DFT results

We ran GGA-PBEsol on zincblende SiC (temperature: 300) and found that its c-axis lattice thermal conductivity at 300 K (BTE, PBEsol) is 477.27 W/m-K. As measured, SiC (F-43m) has a thermal conductivity of 490 W/(m K) (β (3C), single crystal, 300 K).